Calculated properties

* CdAuO2 (P-1): r2SCAN meta-GGA average Bader charge of Cd 1.28 e, average Bader charge of Au 0.76 e, average Bader charge of O -1.02 e
* C7H9NO2 (P-1): r²SCAN+rVV10 shortest H–O bond length 0.98 Å, shortest C–H bond length 1.08 Å, shortest C–N bond length 1.34 Å
* YNiCuSn2 intermetallic (I-4m2, #119): r2SCAN meta-GGA wavelength of the reflectance dip 610 nm, reflectivity at the dip wavelength 43 %
* Li3DyEr2S6 (C2/m): r2SCAN meta-GGA hole effective mass perpendicular to the ab plane 0.45 m₀, hole effective mass along the a axis 2.1 m₀, effective mass of holes in the b direction 2.2 m₀